The neutral copper vacancy in Cu₃Ta₇O₁₉ (P6₃/m, hexagonal) (Cu-rich limit) was studied in r2SCAN meta-GGA, where its ΔEf without atomic relaxation equals 0.47 eV and its variation of the total magnetic moment equals 1 μB.
Within r2SCAN meta-GGA, a neutral Mn vacancy in Mn2GeS4 (Pnma) (site 4c at 0.27 0.25 -0.01, Mn-rich) is found to have a ΔEf without atomic relaxation of 3.42 eV and a variation of the total magnetic moment of 4.9 μB.
Within r2SCAN meta-GGA, the neutral zinc vacancy in ZnAlPS (R3m, rhombohedral) (Zn-rich limit) is found to have a ΔEf without atomic relaxation of 3.93 eV.
Within r2SCAN meta-GGA, a neutral N vacancy in Ca2PO3N (Pnma) (N-rich) is found to have a ΔEf without atomic relaxation of 4.81 eV and a variation of the total magnetic moment of 1 μB.
Within r2SCAN meta-GGA, the neutral vanadium vacancy in A15 V₃Co (V-rich limit) is found to have a ΔEf without atomic relaxation of 3.54 eV and a variation of the total magnetic moment of 0.0 μB.
Within r2SCAN+rVV10, a neutral As vacancy in SrSn2As2 (R-3m) (As-rich) is found to have a ΔEf without atomic relaxation of 2.73 eV.
The neutral iridium vacancy in Ir₃S₈ (R3̄, rhombohedral) (Ir-rich limit) was studied in r2SCAN meta-GGA, where its ΔEf without atomic relaxation equals 2.37 eV and its variation of the total magnetic moment equals 1 μB.
Within r2SCAN meta-GGA, the neutral rhodium vacancy in CrRh₃ (Pm3̄m, cubic) (Rh-rich limit) is found to have a ΔEf without atomic relaxation of 2.20 eV and a variation of the total magnetic moment of 0.0 μB.